Calculated properties

crystal, space group, functional, formation energy [eV per atom], experiment
Mn3PrTe2O12, P1, r2SCAN, -1.89, -
rock salt HfC, Fm-3m, MACE-MPA-0 (machine-learned potential), -1.03, formation enthalpy = -54.2 kcal/mol (298 K)